{"compound": "ZrS2", "space_group": "Pca21", "method": "GGA-PBEsol", "unit cell volume (12 atoms) [Å³]": 233.1}
{"compound": "HgZnS2", "space_group": "I-42d", "method": "PET-OMAD-S (machine-learned potential)", "unit cell volume [Å³]": 351.7, "number of formula units Z": 4}